Calculated properties

| formula | space group | system | functional | remark | result |
|---|---|---|---|---|---|
| HfZrO4 | Pc | Al on Zr's site next to Y on Zr's site, an ordered alloy | HSE06 | the host may rearrange around Al_Zr–Y_Zr(+1); the host may rearrange around Al_Zr(+1) | pairing energy (> 0 is attractive) for (Al_Zr-Y_Zr) (q = +1) from Al_Zr (q = +1) + Y_Zr (q = 0) 1.27 eV |
| KSrPtO3 | C2/m | - | r2SCAN | - | unsigned on-site spin magnetic moment (Pt, w/ SOC) 0.23 Bohr magnetons; unsigned on-site spin magnetic moment (O, w/ SOC) 0.10 Bohr magnetons |
| Y2NiP | Amm2 | - | r2SCAN | - | volume-normalised absorption cross-section of a small spherical particle in water over 400–700 nm 19 μm²/μm³; volume-normalised absorption cross-section of a small spherical particle in water over 700–1350 nm 6.1 μm²/μm³ |
| BaGa2Se2S2 | Cccm | p-type conduction | r2SCAN+SOC | - | Seebeck coefficient (1e+18 cm⁻³ doping, 300 K) 523 uV/K; Seebeck coefficient (1e+19 cm⁻³ doping, 300 K) 327 uV/K; Seebeck coefficient (1e+20 cm⁻³ doping, 300 K) 152 uV/K; Seebeck coefficient (1e+21 cm⁻³ doping, 300 K) 35 uV/K |
| CrP2O7 | C2 | - | HSE06 | - | largest magnitude of the magnetisation integrated over one Cr-centred atomic sphere 1.72 Bohr magnetons |
| Sn2O3 | C2/m | - | r2SCAN+rVV10 | - | second-order elastic constant C11 42.7 GPa; second-order elastic constant C12 26.3 GPa; second-order elastic constant C13 21.8 GPa; second-order elastic constant C22 223 GPa; second-order elastic constant C23 20.5 GPa; second-order elastic constant C33 61.5 GPa |
| SrCo2(PO4)2 | P-1 | - | r2SCAN+U | - | band gap pressure coefficient -27.7 meV/GPa; calculated change in band gap per unit volumetric strain 2.29 eV; calculated direct band gap deformation potential ∂E_g,dir/∂ln V 2.29 eV; log-log slope of magnetic moment versus volume 0.01; incompressibility K 82.7 GPa |
| DyCoO3 | Pnma | at 600 K | r2SCAN+U | - | upper cut-off frequency enclosing 50% of the integrated spectral thermal conductivity κ(ω) for 100 nm grains 81 cm^-1; upper cut-off frequency enclosing 90% of the integrated spectral thermal conductivity κ(ω) for 100 nm grains 312 cm^-1 |
| NiGaAlO4 | Imma | - | r2SCAN+U and HSE06 | - | high-frequency dielectric constant ε_∞ 3.63; ionic dielectric constant 5.42; refractive index n 1.90; n_max − n_min 0.006; sub-bandgap reflectance 0.097; electronic polarisability 7.54 Å³ per formula unit |
| MgNi3F8 | R-3m | - | r2SCAN+U+rVV10 shifted to the HSE06 gap | - | lowest photon energy with direct absorption coefficient α_dir ≥ 1 μm⁻¹ 6.33 eV; calculated onset–gap separation (E_onset − E_gap) 0.26 eV; lowest photon energy with direct absorption coefficient α_dir ≥ 10 μm⁻¹ 7.79 eV; linear absorption coefficient (direct transitions, 589 nm) 0.00 per μm; ideal solar cell efficiency η (thickness L = 0.5 μm, direct absorption) 0.0 % |
| W6MoSn | Pm-3 | - | r2SCAN | - | cell volume per atom 16 Å³ per atom |
| La6BiSb2Se3 | C2/m | - | r2SCAN+rVV10 | - | barycentre of the filled part of the Se 4p band referenced to the Fermi energy -4.31 eV |